First-principles data

According to r2SCAN, AlCu4Y (Cmmm) has a mean Y Bader volume of 15.3 Å^3, a mean Cu Bader volume of 16.2 Å^3 and a mean Al Bader volume of 10.3 Å^3.
According to r2SCAN, InPd2Hf2Sb (I-42d) has a mean atomic volume of 21.1 A^3/atom.